Computed values

We ran EAM (force field) on monoclinic Cu6Ni [C2/m] and found that its shear modulus (Hill average) is 54.78 GPa, its Young's modulus (Hill average) is 144.8 GPa, its Poisson's ratio (Hill average) is 0.322, its longitudinal speed of sound in a polycrystal is 4.832 km/s, its transverse speed of sound in a polycrystal is 2.478 km/s and its elastic Debye temperature is 364.0 K.
We ran r²SCAN+rVV10 on trigonal CaMg2Bi2(10-11) with an orthorhombic ScAlN2(100) [wurtzite (11-20)] overlayer and found that its work of separation is 1.05 J/m², its shortest distance across is 2.05 Å and its interface dipole is -0.92 eV.
When orthorhombic C6H4N2O7U [P2_12_12_1] is calculated with r²SCAN+rVV10, the nearest neighbours (O–H) is 0.99 Å, the nearest neighbours (C–H) is 1.08 Å, the nearest neighbours (C–O) is 1.24 Å, the nearest neighbours (C–N) is 1.32 Å and the nearest neighbours (U–O) is 1.77 Å.
We ran GGA-PBEsol on cubic Co21Ge2C6 [Fm-3m] and found that its density is 9.13 g/cm³, its energy above competing phases is 12 meV/atom and its states at Fermi level is 0.62 per eV per atom.
We ran DFT-LDA on rhombohedral PtSe [R-3m] and found that its density is 12.12 g/cm³, its energy above competing phases is 51 meV/atom and its states at Fermi level is 0.53 per eV per atom.
We ran r²SCAN on monoclinic BiTlO2 [P2/c] and found that its bulk modulus is 19 GPa.
When Ti2Pt3Cu2 [C2/m] is calculated with r²SCAN, the nearest neighbours (Cu–Cu) is 2.48 Å, the nearest neighbours (Ti–Cu) is 2.58 Å, the nearest neighbours (Ti–Pt) is 2.61 Å and the nearest neighbours (Pt–Cu) is 2.63 Å.
We ran rVV10 on perovskite NiKF3 and found that its calculated band gap is 1.69 eV. Experiment gives it a band gap of 6.2 eV (cubic perovskite, approximate value).
We ran r²SCAN on monoclinic AlGa2InO6 [C2/c] and found that its rms displacement at 298 K (Al, a) is 0.071 Å, its rms displacement at 298 K (Al, b) is 0.067 Å, its rms displacement at 298 K (Al, c) is 0.058 Å, its rms displacement at 298 K (O, a) is 0.077 Å, its rms displacement at 298 K (O, b) is 0.074 Å and its rms displacement at 298 K (O, c) is 0.067 Å.
When hexagonal Ir3MgB2 [P6/mmm] is calculated with r²SCAN, the permittivity at 633 nm (ε1) is 11 and the permittivity at 633 nm (ε2) is 12.
We ran r²SCAN on tetragonal CdPt4KSi2 [I-42m] and found that its density is 8.38 g/cm³, its cohesive energy is 4.64 eV/atom and its states at Fermi level is 0.247 per eV per atom.
When holes in Suzuki-type Li6MgBr8 [Fm-3m] is calculated with HSE06 with spin–orbit coupling, the Seebeck coefficient at 900 K (doping 1e+18 per cm³) is 787 μV/K, the Seebeck coefficient at 900 K (doping 1e+19 per cm³) is 588 μV/K, the Seebeck coefficient at 900 K (doping 1e+20 per cm³) is 391 μV/K and the Seebeck coefficient at 900 K (doping 1e+21 per cm³) is 199 μV/K.